Formula, Symmetry, Method, Result
orthorhombic BiAlO₃, Pcca, DFT (r2SCAN), vibrational entropy (50 K) 10.5 J/(mol K); vibrational entropy (100 K) 31.0 J/(mol K); vibrational entropy (200 K) 70.5 J/(mol K); vibrational entropy (298 K) 104.0 J/(mol K); vibrational entropy (600 K) 177.5 J/(mol K); vibrational entropy (1000 K) 237.5 J/(mol K)
tetragonal LaZnBi₂, I4/mmm, r²SCAN+rVV10, energy above hull 86 meV/atom; cohesive energy 3.35 eV/atom; states at Fermi level 0.40 per eV per atom; unenhanced Sommerfeld coefficient 3.80 mJ/(mol K²); density 9.31 g/cm³; formation energy with spin-orbit coupling -0.581 eV/atom